[HSE06] Ga0.938Mo0.062N (P63mc), random alloy: theoretical band gap = 1.2 eV
[HSE06] Sr2MnMoO6 (P21/c): theoretical band gap = 2.1 eV
[HSE06] Rb4AsCl (I41/amd): theoretical band gap = 0.5 eV
[r2SCAN+rVV10] MoB2S4 (P-3m1): theoretical band gap = 1.1 eV
[r2SCAN] LaYTl2Te3S (Pm): theoretical band gap = 1.4 eV
[TASK] HfWSe4 (P2/m), +1.5% isotropic strain within the (001) plane: theoretical band gap = 0.0 eV
[PBEsol] Sr2ScInTe4 (P2/m): theoretical band gap = 0.0 eV
[HISS] Ca3Cd2Cu2As4 (P-3m1), -0.75% isotropic strain within the (11-20) plane: theoretical band gap = 1.2 eV
[HSE06] Zn3O(SO4)2 (P21/m): theoretical band gap = 5.6 eV
[HISS] Zr4HfAlN6 (C2/m), -0.5% biaxial strain in the (001) plane: theoretical band gap = 0.0 eV
[HSE06] CsLiHfSe3 (P21/m): theoretical band gap = 1.9 eV
[evGW0@r2SCAN] MgCdHg2Se4 (I-42m), ε_[100] = +1.6%, uniaxial: theoretical band gap = 1.0 eV
[HSE06] LaZr9O20 (P1): theoretical band gap = 2.3 eV
[HSE06] CaAuScSe3 (P21/m): theoretical band gap = 0.2 eV
[r2SCAN] SrAlGaB2O7 (R3): theoretical band gap = 4.9 eV
[rMGGAC] SrPbSn2O6 (R3), ε_[0001] = +1.6%, uniaxial (remark: doubtful: the run may have ended in a false, metastable or unconverged electronic or spin state): theoretical band gap = 3.0 eV
[r2SCAN] Pb3Si5Ge8 (R3m): theoretical band gap = 0.0 eV
[HSE06] LiCd2IO6 (R-3): theoretical band gap = 3.4 eV
[HSEsol] Nb2W2O11 (R-3m), two-dimensional (2D) nanosheet, 2L: theoretical band gap = 3.7 eV
[HISS] La3Ni7Cu2 (C2/m), (100) slab, 8.2 Å thick layer: theoretical band gap = 0.0 eV
[HSE06] Ag2OsCl6 (R-3): theoretical band gap = 1.3 eV
[r2SCAN] MgAuCl3 (R-3), on the lattice of MgAgCl3: theoretical band gap = 2.7 eV
[mTASK] C9H5F3MoO3 (P1), at 4 GPa: theoretical band gap = 3.9 eV
[HSE06] EuGa2I6 (R3): theoretical band gap = 3.0 eV
[PBEsol+DMFT] Ti5N4 (I4/m): theoretical band gap = 0.0 eV
[r2SCAN] La2ZrN2S2 (I4/mmm): theoretical band gap = 1.0 eV
[HSE06] KYIn2I2Cl4 (P1): theoretical band gap = 4.0 eV
[HSE06] Mn6Zn7 (R-3m) (remark: not the ground state): theoretical band gap = 0.0 eV
[HSE06] Co2MgSi (Fm-3m): theoretical band gap = 0.0 eV
[PBEsol] Ti6CdSn (Pmm2): theoretical band gap = 0.0 eV
[HSE06] BaIn2Ge2 (P-3m1): theoretical band gap = 0.0 eV
[HSEsol] Ni2SiO4 (Fd-3m): theoretical band gap = 4.4 eV